Simulation summary

non-crystalline Se$_{84}$Si$_{16}$ by HSE06 hybrid DFT (remark: a learned potential made the glass) → calculated E$_{g}$ (without band tails) 2.459 eV